Within r²SCAN, La3Rh2In4 (P-6) is found to have a lanthanum electric field gradient (Vzz) of 4.37 ×10²¹ V/m², a La quadrupolar asymmetry parameter ηQ of 0.35, a La quadrupolar coupling constant CQ (absolute value) of 21.8 MHz and a highest zero-field quadrupole resonance frequency of the La nuclei of 4.61 MHz.

Within r²SCAN, In3Co2La7 (Cmmm, #65) is found to have a Re(ε) at 633 nm of -2.1 and an ε″(633 nm) of 18.

Within r²SCAN+rVV10, AuGe2Se2 (C2/m, #12) is found to have a reflectance at 450 nm of 41 %, a reflectance at 550 nm of 41 %, a reflectance at 633 nm of 45 % and a reflectance at 650 nm of 45 %.

TiIn2F8 (C2/m, #12) was studied in r²SCAN+U+rVV10, where its effective mass of holes in the c direction equals 0.72 m_e, its b-axis hole mass mh,b equals 2.3 m_e and its effective mass of holes normal to the (100) plane equals 32 m_e.